Computed values

| crystal | symmetry | system | functional | remark | result |
|---|---|---|---|---|---|
| rhombohedral Al₂O₃ (112̄3)/KF (100) interface | - | - | r²SCAN+rVV10 with HSE06 band edges | - | VBO (Al₂O₃ − KF) 2.71 eV; CBO (Al₂O₃ − KF) 2.50 eV |
| MgNiPdSn | F-43m | - | DFT (r2SCAN) | - | σ_abs/V for a small spherical nanoparticle in water at λ = 400–700 nm 18 μm²/μm³; σ_abs/V for a small spherical nanoparticle in water at λ = 700–1350 nm 11 μm²/μm³ |
| ferruccite (NaBF4) | Cmcm | electrons | r²SCAN with spin–orbit coupling | - | thermoelectric power at room temperature and a carrier density of 1e+18 cm⁻³ -434 uV/K; thermoelectric power at room temperature and a carrier density of 1e+19 cm⁻³ -241 uV/K; thermoelectric power at room temperature and a carrier density of 1e+20 cm⁻³ -84 uV/K |
| TlInAs₂O₇ | P1̄ | - | r²SCAN shifted to the HSE06 gap | - | direct absorption edge (α = 1 μm⁻¹) 4.82 eV; calculated absorption onset relative to the band gap 0.10 eV; direct absorption edge (α = 10 μm⁻¹) 5.08 eV; direct optical absorption coefficient α at λ = 589 nm 0.00 per μm; ideal solar conversion efficiency of a 0.5 micron thick PV cell without phonon-assisted absorption 0.0 % |
| LiAcIr₂Ga₂ | P3̄m1 | - | DFT (r2SCAN) | - | ρλ product along the least favorable axis 22.1 ×10⁻¹⁶ Ω m² |
| CuAu-ordered CuAlSe2 | P-4m2 | at 300 K | r²SCAN+rVV10 | - | intragranular κ_lat along the a axis (grain size 100 nm) 2.1 W/(m K); lattice thermal conductivity along the b axis within a single 100 nm grain 2.1 W/(m K); single-grain lattice thermal conductivity κ_l (c axis, 100 nm grain) 0.39 W/(m K) |
| Ti₂MoCu | Fm3̄m | (110) surface, 6.5 Å slab | DFT (r2SCAN) | - | average nearest-neighbor distance 2.603 Å; film thickness t from the outermost nuclear positions 4.292 Å; shortest interatomic distance d_min 2.593 Å |
| Li₂BaSnTe₄ | I4̄2m | - | DFT (r2SCAN) | - | ε_elec from r2SCAN 6.95 |
| chalcopyrite ZnSiP2 | I-42d | - | hybrid DFT (HSE06) | - | N_v*K* for holes (HSE06) 1.1; HSE06 hole effective mass along the lightest direction 0.42 m_0; HSE06 hole effective mass along the heaviest direction 0.50 m_0; smallest HSE06 direct gap between the top two valence bands near the band edge 0.07 eV; assured hole Fermi surface complexity factor (HSE06) 1.1; assured hole density-of-states effective mass (HSE06) 0.50 m_0 |
| HfMn₂Pt₉ | P4/mmm | hafnium–manganese anti-site defect pair, charge: 0 | DFT (r2SCAN) | - | antisite pair formation energy (nearby sites) -0.10 eV |
| Rh₄AuGa₃ | P4/mmm | - | DFT (r2SCAN) | - | interband contribution to ε_2 at 0.5 eV 40; interband contribution to ε_2 at 0.75 eV 35; interband contribution to ε_2 at 1 eV 23; interband contribution to ε_2 at 1.25 eV 22; interband contribution to ε_2 at 1.5 eV 22; interband contribution to ε_2 at 2 eV 21 |
| NiPtS₂Cl₂ | P3̄m1 | - | hybrid DFT (HSE06) | - | calculated band-gap energy 2.56 eV |
| K₂LiNp₃S₈ | P1 | - | r²SCAN+rVV10 | - | principal component of the electric field gradient at the lithium site 0.078 ×10²¹ V/m²; asymmetry parameter η of the Li EFG tensor 0.55; Li quadrupolar coupling magnitude 0.076 MHz; highest Li NQR frequency 0.040 MHz |
| Sr₈RhCu₂ | C2/m | - | r²SCAN+rVV10 | - | plasma frequency ω_p 1.82 eV; root-mean-square Fermi velocity 3.12 ×10⁵ m/s; resistivity–mean free path product (ρλ) 50.5 ×10⁻¹⁶ Ω m²; lowest Drude plasma frequency 1.69 eV; maximum plasma frequency 1.93 eV; resistivity–mean free path product along the best axis 44.9 ×10⁻¹⁶ Ω m² |
| AgMgGaF₆ | P3̄1c | V_F, at the chemical potential limit most favorable to the defect | r²SCAN with HSE06 band edges | - | defect formation enthalpy with the Fermi energy at midgap 2.39 eV |
| AuIn₂/In₂AsP (110) contact | - | - | DFT (r2SCAN) | - | interfacial energy 0.66 J m-2 |
| Ba₅Fe₈Co₂As₁₀ | I4/m | double counting: fixed, bands: r2scan, kelvin: 600 | r²SCAN+DMFT at 600 K with a fixed double counting | - | proportion of states on the magnetic ions at the poorer edge of the DMFT band gap, defined as 0 if the gap is absent or set by a broad band 0.00 % |
| BaC2 | C2/m | - | DFT (PBEsol) | - | average nearest-neighbor distance at the 10-coordinate Ba site 3.167 Å |
| Sc₃C₄ | P4/mnc | T/K = 600 | DFT (r2SCAN) | - | median mean free path (MFP) of heat-conducting phonons 23 nm; v_median of heat-carrying phonons 4.4 km s⁻¹; median relaxation time τ of the heat carriers 4.4 ps |
| Ta₅Ru₆Sn | P2/m | 119Sn Mössbauer resonance | DFT (r2SCAN) | - | Sn isomer shift relative to CaSnO₃ or SnO₂ 1.21 mm/s; electric quadrupole splitting at the tin nucleus -0.23 mm/s; principal component of the electric field gradient at the tin site 2.76 ×10²¹ V/m²; asymmetry parameter η of the Sn EFG tensor 0.20 |
| Sc₄RhCu₂Ag | R3̄m | - | DFT (r2SCAN) | - | interband contribution to ε_2 at 0.5 eV 65; interband contribution to ε_2 at 0.75 eV 26; interband contribution to ε_2 at 1 eV 14; interband contribution to ε_2 at 1.25 eV 12; interband contribution to ε_2 at 1.5 eV 9.5; interband contribution to ε_2 at 2 eV 6.9 |
| C₃H₁₂Ga₂N₂Se₇ | P2₁ | - | r²SCAN+rVV10 | - | ΔH_f -0.32 eV atom⁻¹ |
| TbRhZn | Pnma | - | DFT (r2SCAN) | - | single-crystal elastic constant C44 50.8 GPa; single-crystal elastic constant C55 32.0 GPa; single-crystal elastic constant C66 31.4 GPa |
| Ca₅La₃Cu₈O₁₆ | P4/mmm | - | DFT (r2SCAN) | - | magnetization M 0.00 μB/atom |
| MoSeS (molybdenum sulfide selenide) | P6̄m2 | hole carriers | HSE06 with spin–orbit coupling | - | thermoelectric power at room temperature and a carrier density of 1e+18 cm⁻³ 541 uV/K; thermoelectric power at room temperature and a carrier density of 1e+19 cm⁻³ 343 uV/K; thermoelectric power at room temperature and a carrier density of 1e+20 cm⁻³ 153 uV/K; thermoelectric power at room temperature and a carrier density of 1e+21 cm⁻³ 36 uV/K |
| Hf(CN₂)₂ (hafnium carbodiimide) | Pbcn | - | DFT (r2SCAN) | - | single-crystal elastic constant C11 253 GPa; single-crystal elastic constant C12 132 GPa; single-crystal elastic constant C13 78.5 GPa; single-crystal elastic constant C22 77.3 GPa; single-crystal elastic constant C23 34.5 GPa; single-crystal elastic constant C33 65.5 GPa |
| BaRuZn₂In | P4/mmm | - | DFT (r2SCAN) | - | DOS at E_F 0.37 per eV per atom |
| Ni₁₂In₃Sn | P4/mmm | - | DFT (r2SCAN) | - | ΔH_f -0.06 eV atom⁻¹ |
| LaHfSn | P4/nmm | - | DFT (r2SCAN) | - | DOS at E_F 0.53 per eV per atom |
| ErCoC2 | Amm2 | - | DFT (r2SCAN) | - | ΔH_f -0.42 eV atom⁻¹ |
| Y₄PdIn | F4̄3m | - | DFT (r2SCAN) | - | number of electrons in occupied 4d states per Y atom 2.0; Y 4d-band center vs. E_F (occupied states) -1.47 eV; number of electrons in occupied 4d states per Pd atom 9.2; Pd 4d-band center vs. E_F (occupied states) -3.76 eV; number of electrons in occupied 5s states per In atom 1.1; In 5s-band center vs. E_F (occupied states) -5.74 eV |
| DyIr₃B₂ | P6/mmm | electron carriers | r²SCAN with spin–orbit coupling | The undoped crystal's own electrons and holes change the coefficient by 10 μV/K or more up to 10²¹ per cm³ at 300 K, up to 10²¹ at 600 K and up to 10²¹ at 900 K, and the second set's often at heavier doping and lower temperature too. Those values hang on the overlap, and on giving electrons and holes the same relaxation time. r2SCAN can close a real gap. In the DFT code and without spin-orbit coupling, HSE06 gives these bands no gap | thermoelectric power at 900 K and a carrier density of 1e+18 cm⁻³ -28 uV/K; thermoelectric power at 900 K and a carrier density of 1e+19 cm⁻³ -28 uV/K; thermoelectric power at 900 K and a carrier density of 1e+20 cm⁻³ -28 uV/K; thermoelectric power at 900 K and a carrier density of 1e+21 cm⁻³ -27 uV/K |